Calculated properties

VNiIr2 in P4/mmm was studied in r²SCAN, where its unscreened free-carrier plasma energy ħω_p equals 4.92 eV, its lowest unscreened intraband plasma energy over electric-field directions equals 4.69 eV, its localized surface plasmon resonance quality factor −ε_1/ε_2 at 633 nm equals 0.08, its solar absorptance of an opaque sample equals 31 %, its luminous transmittance of a 10 nm thick film equals 7 % and its spectral width of the hyperbolic regime equals 0.00 eV.

LaIn2Ge in P4mm was studied in r²SCAN, where its unscreened free-carrier plasma energy ħω_p equals 3.69 eV, its lowest unscreened intraband plasma energy over electric-field directions equals 2.35 eV, its first (lowest) plasmon energy equals 12.29 eV, its solar absorptance of an opaque sample equals 44 %, its luminous transmittance of a 10 nm thick film equals 17 % and its spectral width of the hyperbolic regime equals 0.00 eV.